| crystal | symmetry | system | functional | remark | result | measured |
|---|---|---|---|---|---|---|
| monoclinic BaTe6 | P21/m, no. 11 | - | r2SCAN+rVV10 | - | N_5d(E_F) of Ba in states/(eV·Ba atom) 0.045; N_5s(E_F) of Te in states/(eV·Te atom) 0.012; N_5p(E_F) of Te in states/(eV·Te atom) 0.28 | - |
| monoclinic CaY2Au2AgIn3 | Cm, no. 8 | - | PET-MAD-S 1.6 (machine-learned potential) | - | isotropic shear modulus μ (Hill approximation) 29.88 GPa; Young's modulus (Voigt–Reuss–Hill average) 78.13 GPa; largest normal-mode wavenumber at the simulation cell's Brillouin-zone center 189.0 cm⁻¹; ΔE relative to the Amm2 configuration -4.100 meV atom⁻¹; VRH Poisson's ratio 0.308; longitudinal sound speed in the polycrystalline material 3.557 km s⁻¹ | - |
| monoclinic TiSb2 | C2/m, no. 12 | - | DFT (r2SCAN) | - | imaginary part of the interband dielectric function at 0.5 eV 49; imaginary part of the interband dielectric function at 0.75 eV 31; imaginary part of the interband dielectric function at 1 eV 25; imaginary part of the interband dielectric function at 1.25 eV 18; imaginary part of the interband dielectric function at 1.5 eV 19; imaginary part of the interband dielectric function at 2 eV 21 | - |
| trigonal Mg2Be4Se3Te3 | P3m1, no. 156 | - | SG4 | - | formation enthalpy -0.6 eV/atom | - |
| orthorhombic Pt3Cu3Al2 | Pmmm, no. 47 | - | DFT (r2SCAN) | - | ρλ product along the least favorable axis 22.7 ×10⁻¹⁶ Ω m² | - |
| tetragonal LaRhGa6 | P4/mmm, no. 123 | - | DFT (r2SCAN) | - | K_0 94 GPa | - |
| monoclinic Rb3ZrTe3 | C2/m, no. 12 | - | r2SCAN+rVV10 | - | V_zz(Zr) -10.0 ×10²¹ V/m²; quadrupole asymmetry parameter for zirconium 0.61; magnitude of e²qQ/h at the Zr site 42.6 MHz; highest pure quadrupole resonance frequency of zirconium 12.0 MHz | - |
| tetragonal MnFeZn4 | P4/mmm, no. 123 | +0.8% [100] uniaxial strain | DFT (PBEsol) | - | lowest optical-branch frequency at the BZ center (negative for an imaginary mode) 75.27 cm⁻¹ | - |
| Aurivillius-phase Bi2W2O9(100) | Pbcn, no. 60 | top layer a half-occupied layer of O, then O and W | DFT (r2SCAN) | - | E_surf 0.9 J m⁻² | - |
| monoclinic Mn2F7 | C2/m, no. 12 | - | r2SCAN+U | - | N_v at 300 K 1.5e+20 cm⁻³; splitting between the top valence band and the next same-spin band 0.47 eV; absolute VBM↑–VBM↓ separation 1.27 eV | - |
| trigonal ordered Mg0.5Cd0.5S | P3m1, no. 156 | (10-10)-plane biaxial strain: +2%, cell clamped out of plane | GLLB-SC | - | electron effective mass 0.24 mₑ | - |
| tetragonal In4PAsBi2 | P-42m, no. 111 | fixed In4PAsSb2 cell | SG4 | - | calculated band gap E_g 0.0 eV | - |
| triclinic In2AsPSe6Te2 | P1, no. 1 | - | DFT (PBEsol) | - | hole eff. mass (directional harmonic avg.) 0.214 mₑ; isotropic shear modulus μ (Hill approximation) 9.29 GPa; Young's modulus (Voigt–Reuss–Hill average) 24.48 GPa; VRH Poisson's ratio 0.317; longitudinal sound speed in the polycrystalline material 2.623 km s⁻¹ | - |
| monoclinic Sr3ZrV2O9 | C2, no. 5 | - | r2SCAN+U | - | bulk modulus divided by modulus of rigidity 1.67; longitudinal sound velocity v_L 7.41 km s⁻¹; transverse sound velocity 4.28 km s⁻¹; average sound speed v_avg 4.75 km s⁻¹; Debye temperature θ_D 611 K; lower limit of lattice thermal conductivity 1.7 W m-1 K-1 | - |
| SrAu2Si2 | I4/mmm | - | DFT (r2SCAN) | - | unscreened free-carrier plasma energy ħω_p 5.70 eV; lowest of the three principal unscreened plasma energies 5.44 eV; lowest plasmon energy ħω_pl 14.46 eV; percentage of solar radiation absorbed by an opaque slab 43 %; visible light transmission (VLT) through a 10 nm film 34 %; hyperbolic bandwidth 0.00 eV | - |
| tetragonal WFe2Ni | P4/mmm, no. 123 | - | DFT (PBEsol) | - | longitudinal sound speed in the polycrystalline material 5.607 km s⁻¹; transverse sound velocity v_t of the polycrystalline aggregate 3.110 km s⁻¹; Debye temperature from elastic wave velocities 457.8 K | - |
| Pt | - | - | BLYP | - | K_0 199 GPa | bulk modulus 282.7 GPa (fcc, 298 K, derived from single-crystal elastic constants) |
| cubic TmCu4Ag | F-43m, no. 216 | - | DFT (r2SCAN) | - | Re(ε) at 633 nm -1.4; imaginary dielectric function ε_2(633 nm) 22 | - |
| tetragonal Sr2Pt3InGe4 | P-4m2, no. 115 | - | DFT (r2SCAN) | - | number of electrons in occupied 5d states per Pt atom 9.1; mean energy of the filled platinum 5d states measured from the Fermi level -3.61 eV; number of electrons in occupied 5s states per In atom 1.1; mean energy of the filled indium 5s states measured from the Fermi level -6.50 eV; number of electrons in occupied 5p states per In atom 2.2; mean energy of the filled indium 5p states measured from the Fermi level -4.27 eV | - |
| triclinic Sr16V12O39 | P1, no. 1 | - | r2SCAN+U | - | formation enthalpy -3.0 eV/atom | - |
| Cr3C2(101) on BiS2(10-1) | - | - | r2SCAN+rVV10 with HSE06 band edges | this method failed a lab check: a barrier's change between two metals on one substrate | E_F − E_v at the interface 1.13 eV | - |
| PtAl4Pb | P4/mmm | - | DFT (PBEsol) | - | DOS within ~0.2 eV of E_F 0.294 states/eV per atom | - |
| trigonal LaScZn2In2 | P3m1, no. 156 | - | DFT (r2SCAN) | - | V_zz(La) -3.44 ×10²¹ V/m²; quadrupole asymmetry parameter for lanthanum 0.00; magnitude of e²qQ/h at the La site 17.1 MHz; highest pure quadrupole resonance frequency of lanthanum 3.67 MHz; V_zz(Sc) -1.76 ×10²¹ V/m²; quadrupole asymmetry parameter for scandium 0.00 | - |
| tetragonal Ba2Cu4BiSb3 | P-4m2, no. 115 | - | DFT (r2SCAN) | - | mean atomic volume 24 Å³/atom | - |